Simulation summary

We ran GGA-PBEsol on the hafnium tungsten oxide HfWO4 (space group I41md, No. 109) and found that its DOS near E_F (about ±0.4 eV) is 0.374 states/eV per atom, its VRH shear modulus G is 90.13 GPa, its Hill Young's modulus E_H is 241.8 GPa, its elastic stiffness c11 is 495.4 GPa, its elastic stiffness c12 is 70.14 GPa and its elastic stiffness c13 is 196.0 GPa.
We ran LDA on Hf substituting for Zr in Zr2Zn3In3 (space group Pmmm) (1 in 8) and found that its DOS near E_F (about ±0.4 eV) is 0.291 states/eV per atom.